{"formula": "Rb2SnP2", "sg": "Ibam", "xc": "r²SCAN+rVV10 shifted to the HSE06 gap", "calculated onset energy in excess of the band gap E_g [eV]": 0.35, "photon energy hν at the 10 per micron onset of direct absorption [eV]": 2.71, "direct optical absorption coefficient α at λ = 589 nm [per μm]": 0.00, "η_max of an ideal 0.5 μm thick solar cell (direct transitions only) [%]": 11.6}
{"formula": "Cm2GeBr2", "sg": "#164", "xc": "r²SCAN+rVV10 shifted to the HSE06 gap", "calculated onset energy in excess of the band gap E_g [eV]": 0.18, "photon energy hν at the 10 per micron onset of direct absorption [eV]": 0.86, "direct optical absorption coefficient α at λ = 589 nm [per μm]": 18, "η_max of an ideal 0.5 μm thick solar cell (direct transitions only) [%]": 14.7}
{"formula": "Rb3Ac2UTe6", "sg": "C2/m", "xc": "r²SCAN+rVV10 shifted to the HSE06 gap", "calculated onset energy in excess of the band gap E_g [eV]": 0.04, "photon energy hν at the 10 per micron onset of direct absorption [eV]": 3.62, "direct optical absorption coefficient α at λ = 589 nm [per μm]": 4.4, "η_max of an ideal 0.5 μm thick solar cell (direct transitions only) [%]": 25.7}
{"formula": "CuF6LiNi", "sg": "#102", "xc": "r²SCAN+U shifted to the HSE06 gap", "calculated onset energy in excess of the band gap E_g [eV]": 0.39, "photon energy hν at the 10 per micron onset of direct absorption [eV]": 2.68, "direct optical absorption coefficient α at λ = 589 nm [per μm]": 0.00, "η_max of an ideal 0.5 μm thick solar cell (direct transitions only) [%]": 8.3}
{"formula": "S8Tb3Tl4Y", "sg": "#166", "xc": "r²SCAN+rVV10 shifted to the HSE06 gap", "remark": "4f levels left out", "calculated onset energy in excess of the band gap E_g [eV]": 1.15, "photon energy hν at the 10 per micron onset of direct absorption [eV]": 3.74, "direct optical absorption coefficient α at λ = 589 nm [per μm]": 0.00, "η_max of an ideal 0.5 μm thick solar cell (direct transitions only) [%]": 1.6}
{"formula": "PbFCl-type FNdSe", "xc": "r²SCAN shifted to the HSE06 gap", "remark": "4f levels left out", "calculated onset energy in excess of the band gap E_g [eV]": 0.40, "photon energy hν at the 10 per micron onset of direct absorption [eV]": 3.84, "direct optical absorption coefficient α at λ = 589 nm [per μm]": 0.84, "η_max of an ideal 0.5 μm thick solar cell (direct transitions only) [%]": 17.2}
{"formula": "FeAu2CrS4", "sg": "P-3m1", "xc": "r²SCAN shifted to the HSE06 gap", "calculated onset energy in excess of the band gap E_g [eV]": 0.18, "photon energy hν at the 10 per micron onset of direct absorption [eV]": 2.15, "direct optical absorption coefficient α at λ = 589 nm [per μm]": 6.6, "η_max of an ideal 0.5 μm thick solar cell (direct transitions only) [%]": 27.0}
{"formula": "F6LiMo", "sg": "#12", "xc": "r²SCAN+U shifted to the HSE06 gap", "calculated onset energy in excess of the band gap E_g [eV]": 0.07, "photon energy hν at the 10 per micron onset of direct absorption [eV]": 5.46, "direct optical absorption coefficient α at λ = 589 nm [per μm]": 0.00, "η_max of an ideal 0.5 μm thick solar cell (direct transitions only) [%]": 4.4}
{"formula": "CsPS5V", "sg": "#2", "xc": "r²SCAN+rVV10 shifted to the HSE06 gap", "calculated onset energy in excess of the band gap E_g [eV]": 0.10, "photon energy hν at the 10 per micron onset of direct absorption [eV]": 1.69, "direct optical absorption coefficient α at λ = 589 nm [per μm]": 3.3, "η_max of an ideal 0.5 μm thick solar cell (direct transitions only) [%]": 27.8}
{"formula": "Ba2LaGaSe5", "sg": "Cmc21", "xc": "r²SCAN+rVV10 shifted to the HSE06 gap", "calculated onset energy in excess of the band gap E_g [eV]": 0.17, "photon energy hν at the 10 per micron onset of direct absorption [eV]": 3.61, "direct optical absorption coefficient α at λ = 589 nm [per μm]": 2.2, "η_max of an ideal 0.5 μm thick solar cell (direct transitions only) [%]": 22.1}
{"formula": "F6FrRh", "sg": "#148", "xc": "r²SCAN shifted to the HSE06 gap", "calculated onset energy in excess of the band gap E_g [eV]": 0.01, "photon energy hν at the 10 per micron onset of direct absorption [eV]": 3.21, "direct optical absorption coefficient α at λ = 589 nm [per μm]": 3.8, "η_max of an ideal 0.5 μm thick solar cell (direct transitions only) [%]": 4.5}
{"formula": "AgCaF6Zn", "sg": "#102", "xc": "r²SCAN shifted to the HSE06 gap", "calculated onset energy in excess of the band gap E_g [eV]": 0.00, "direct optical absorption coefficient α at λ = 589 nm [per μm]": 0.00, "η_max of an ideal 0.5 μm thick solar cell (direct transitions only) [%]": 9.8}
{"formula": "Cu2InS4V", "sg": "#40", "xc": "r²SCAN shifted to the HSE06 gap", "calculated onset energy in excess of the band gap E_g [eV]": 0.08, "photon energy hν at the 10 per micron onset of direct absorption [eV]": 2.44, "direct optical absorption coefficient α at λ = 589 nm [per μm]": 0.00, "η_max of an ideal 0.5 μm thick solar cell (direct transitions only) [%]": 18.6}
{"formula": "AgCuO2", "sg": "#98", "xc": "r²SCAN shifted to the HSE06 gap", "calculated onset energy in excess of the band gap E_g [eV]": 0.28, "photon energy hν at the 10 per micron onset of direct absorption [eV]": 1.77, "direct optical absorption coefficient α at λ = 589 nm [per μm]": 99, "η_max of an ideal 0.5 μm thick solar cell (direct transitions only) [%]": 22.8}
{"formula": "Ac2I2Pb", "sg": "#166", "xc": "r²SCAN shifted to the HSE06 gap with spin–orbit coupling", "calculated onset energy in excess of the band gap E_g [eV]": 0.32, "photon energy hν at the 10 per micron onset of direct absorption [eV]": 0.81, "direct optical absorption coefficient α at λ = 589 nm [per μm]": 14, "η_max of an ideal 0.5 μm thick solar cell (direct transitions only) [%]": 8.8}
{"formula": "PSScSe3", "sg": "#2", "xc": "r²SCAN+rVV10 shifted to the HSE06 gap", "calculated onset energy in excess of the band gap E_g [eV]": 0.33, "photon energy hν at the 10 per micron onset of direct absorption [eV]": 3.11, "direct optical absorption coefficient α at λ = 589 nm [per μm]": 0.40, "η_max of an ideal 0.5 μm thick solar cell (direct transitions only) [%]": 15.9}
{"formula": "rucklidgeite (Bi2PbTe4)", "xc": "r²SCAN+rVV10 shifted to the HSE06 gap", "calculated onset energy in excess of the band gap E_g [eV]": 0.26, "photon energy hν at the 10 per micron onset of direct absorption [eV]": 1.54, "direct optical absorption coefficient α at λ = 589 nm [per μm]": 87, "η_max of an ideal 0.5 μm thick solar cell (direct transitions only) [%]": 24.8}
{"formula": "P4Rb5", "sg": "#12", "xc": "r²SCAN+rVV10 shifted to the HSE06 gap", "calculated onset energy in excess of the band gap E_g [eV]": 0.20, "photon energy hν at the 10 per micron onset of direct absorption [eV]": 0.87, "direct optical absorption coefficient α at λ = 589 nm [per μm]": 2.3, "η_max of an ideal 0.5 μm thick solar cell (direct transitions only) [%]": 17.3}
{"formula": "Co2TeO3", "sg": "C2/c", "xc": "r²SCAN+U shifted to the HSE06 gap", "calculated onset energy in excess of the band gap E_g [eV]": 0.17, "photon energy hν at the 10 per micron onset of direct absorption [eV]": 1.48, "direct optical absorption coefficient α at λ = 589 nm [per μm]": 14, "η_max of an ideal 0.5 μm thick solar cell (direct transitions only) [%]": 28.0}
{"formula": "Li3SmTb2Te6", "sg": "#12", "xc": "r²SCAN+rVV10 shifted to the HSE06 gap", "remark": "4f levels left out", "calculated onset energy in excess of the band gap E_g [eV]": 1.28, "photon energy hν at the 10 per micron onset of direct absorption [eV]": 2.78, "direct optical absorption coefficient α at λ = 589 nm [per μm]": 0.00, "η_max of an ideal 0.5 μm thick solar cell (direct transitions only) [%]": 4.1}
{"formula": "MgNa2Si", "sg": "#194", "xc": "r²SCAN shifted to the HSE06 gap", "calculated onset energy in excess of the band gap E_g [eV]": 0.36, "photon energy hν at the 10 per micron onset of direct absorption [eV]": 1.47, "direct optical absorption coefficient α at λ = 589 nm [per μm]": 45, "η_max of an ideal 0.5 μm thick solar cell (direct transitions only) [%]": 7.4}
{"formula": "C12H11N3O", "sg": "P21", "xc": "r²SCAN+rVV10 shifted to the HSE06 gap", "calculated onset energy in excess of the band gap E_g [eV]": 0.14, "photon energy hν at the 10 per micron onset of direct absorption [eV]": 3.01, "direct optical absorption coefficient α at λ = 589 nm [per μm]": 0.00, "η_max of an ideal 0.5 μm thick solar cell (direct transitions only) [%]": 3.9}
{"formula": "P4SiSnZn2", "sg": "#82", "xc": "r²SCAN shifted to the HSE06 gap", "calculated onset energy in excess of the band gap E_g [eV]": 0.48, "photon energy hν at the 10 per micron onset of direct absorption [eV]": 2.92, "direct optical absorption coefficient α at λ = 589 nm [per μm]": 0.00, "η_max of an ideal 0.5 μm thick solar cell (direct transitions only) [%]": 11.9}
{"formula": "AuGaS2", "sg": "Cc", "xc": "r²SCAN shifted to the HSE06 gap", "calculated onset energy in excess of the band gap E_g [eV]": 0.69, "photon energy hν at the 10 per micron onset of direct absorption [eV]": 3.28, "direct optical absorption coefficient α at λ = 589 nm [per μm]": 0.00, "η_max of an ideal 0.5 μm thick solar cell (direct transitions only) [%]": 5.3}
{"formula": "Bi2Co2NbSc", "sg": "#31", "xc": "r²SCAN shifted to the HSE06 gap", "calculated onset energy in excess of the band gap E_g [eV]": 0.55, "photon energy hν at the 10 per micron onset of direct absorption [eV]": 1.76, "direct optical absorption coefficient α at λ = 589 nm [per μm]": 43, "η_max of an ideal 0.5 μm thick solar cell (direct transitions only) [%]": 19.1}
{"formula": "AgCd2IO6", "sg": "#146", "xc": "r²SCAN shifted to the HSE06 gap", "calculated onset energy in excess of the band gap E_g [eV]": 0.30, "photon energy hν at the 10 per micron onset of direct absorption [eV]": 3.55, "direct optical absorption coefficient α at λ = 589 nm [per μm]": 1.6, "η_max of an ideal 0.5 μm thick solar cell (direct transitions only) [%]": 21.8}
{"formula": "InNp2Rb3S6", "sg": "#12", "xc": "r²SCAN+rVV10 shifted to the HSE06 gap", "calculated onset energy in excess of the band gap E_g [eV]": 0.17, "photon energy hν at the 10 per micron onset of direct absorption [eV]": 1.31, "η_max of an ideal 0.5 μm thick solar cell (direct transitions only) [%]": 26.4}
{"formula": "Au4Cs5I", "sg": "#123", "xc": "r²SCAN shifted to the HSE06 gap", "calculated onset energy in excess of the band gap E_g [eV]": 0.66, "photon energy hν at the 10 per micron onset of direct absorption [eV]": 2.54, "direct optical absorption coefficient α at λ = 589 nm [per μm]": 0.00, "η_max of an ideal 0.5 μm thick solar cell (direct transitions only) [%]": 11.7}
{"formula": "KNbSe4Sr", "sg": "#11", "xc": "r²SCAN+rVV10 shifted to the HSE06 gap", "calculated onset energy in excess of the band gap E_g [eV]": 0.34, "photon energy hν at the 10 per micron onset of direct absorption [eV]": 2.82, "direct optical absorption coefficient α at λ = 589 nm [per μm]": 0.00, "η_max of an ideal 0.5 μm thick solar cell (direct transitions only) [%]": 8.3}
{"formula": "F8IrNa2Tl", "sg": "#65", "xc": "r²SCAN shifted to the HSE06 gap", "calculated onset energy in excess of the band gap E_g [eV]": 0.10, "photon energy hν at the 10 per micron onset of direct absorption [eV]": 2.35, "direct optical absorption coefficient α at λ = 589 nm [per μm]": 1.4, "η_max of an ideal 0.5 μm thick solar cell (direct transitions only) [%]": 22.2}
{"formula": "Br6SnTlV", "sg": "#149", "xc": "r²SCAN+U+rVV10 shifted to the HSE06 gap", "calculated onset energy in excess of the band gap E_g [eV]": 0.10, "photon energy hν at the 10 per micron onset of direct absorption [eV]": 1.04, "direct optical absorption coefficient α at λ = 589 nm [per μm]": 1.0, "η_max of an ideal 0.5 μm thick solar cell (direct transitions only) [%]": 19.2}
{"formula": "Cl6Na2PbTl", "sg": "#146", "xc": "r²SCAN+rVV10 shifted to the HSE06 gap", "calculated onset energy in excess of the band gap E_g [eV]": 0.12, "photon energy hν at the 10 per micron onset of direct absorption [eV]": 0.92, "direct optical absorption coefficient α at λ = 589 nm [per μm]": 3.1, "η_max of an ideal 0.5 μm thick solar cell (direct transitions only) [%]": 9.1}